First-principles data

Co8Fe4AlSi3 (space group Pm-3m, No. 221) by SevenNet-0 (machine-learned potential) → unit cell volume 180.3 Å³, number of atoms in the cell 16, volume per atom 11.27 Å³
Cu3CdZnIn (space group R3m, No. 160) by DFT-r2SCAN → unit-cell volume (hexagonal axes) 266.9 Å³, number of atoms in the cell 18, volume per atom 14.83 Å³